Computed values

Crystal & Theory & Binding energy of the lowest singlet exciton by the Bethe-Salpeter equation [eV] & Height of the first bright exciton above the lowest singlet [meV] & Total oscillator strength of the first bright exciton [per nm³] & Height of the lowest singlet exciton above the lowest triplet [meV] \\
\hline
double perovskite Ba$_{2}$CaMoO$_{6}$ & the Bethe-Salpeter equation (on r2SCAN's bands) & 0.982 & 560 & 1.25 & 333.9 \\